Compound & Space group & Theory & Result \\
\hline
BiWO2 & R-3m & r²SCAN+U & unit cell volume (hexagonal axes, Z = 3) 197.3 Å³ \\
CaMg$_{3}$Se$_{4}$ & Cm, no. 8 & r²SCAN+D3(BJ) & cell volume (16 atoms) 446.3 Å³ \\
Ta$_{4}$CN$_{3}$ & Pm-3m, no. 221 & PBEsol & unit cell volume 84.93 Å³; number of formula units Z 1 \\
InBN2 & P-4m2 & PBEsol+D3 & cell volume 39.13 Å³; number of formula units Z 1 \\
Hg$_{3}$As$_{2}$Br$_{2}$ & P-1, no. 2 & LDA & unit cell volume 194.7 Å³; number of formula units Z 1 \\
cubic perovskite yttrium orthoaluminate & - & SevenNet-0+D3(BJ) (machine-learned potential) & conventional cell volume 50.28 Å³; number of formula units Z 1; volume per atom 10.06 Å³ \\
CoRhAs$_{2}$ & P2$_{1}$/m, no. 11 & PBEsol & cell volume V 112.7 Å³; number of atoms in the cell 8 \\
Cs2LiLuCl6 & Fm-3m & HSE06 & volume of the unit cell 1155 Å³; number of atoms in the cell 40; volume per atom 28.86 Å³ \\
Ga$_{2}$Al$_{2}$GeSb$_{2}$Te & P222, no. 16 & r²SCAN & cell volume V 893.8 Å³; number of formula units Z 4 \\
BeHg$_{3}$S$_{2}$Te$_{2}$ & R3m, no. 160 & PBEsol & unit cell volume (hexagonal axes, Z = 3) 637.3 Å³ \\
MgAg & P3m1, no. 156 & SevenNet-0 (machine-learned potential) & cell volume V 233.3 Å³; number of atoms in the cell 12 \\
V$_{6}$CrFe$_{5}$ & Immm, no. 71 & r²SCAN & unit cell volume (Z = 2) 307.0 Å³ \\
CsCl-type BeNi & - & MS2 & volume of the conventional unit cell 17.05 Å³; number of formula units Z 1; volume per atom 8.527 Å³ \\
SnPb$_{2}$S$_{3}$ & Immm, no. 71 & PET-MAD-S 1.6 (machine-learned potential) & unit cell volume 313.6 Å³; number of atoms in the cell 12 \\
FeCoAl3 & I4mm & r²SCAN & unit-cell volume 120.9 Å³; number of atoms in the cell 10; volume per atom 12.09 Å³ \\
CaAg$_{2}$Se$_{2}$ & I4/mmm, no. 139 & MS2 & unit cell volume (10 atoms) 218.1 Å³ \\